DFT results

## Cu2HgS3SeSn [Cm, #8]
r²SCAN results
r2SCAN BTE mean free path Λ50 at 50% thermal conductivity accumulation at 300 K: 60.2 nm
four-phonon scattering rate of heat-carrying phonons normalized to their total rate at 300 K (Boltzmann equation, r2SCAN functional): 28.4 %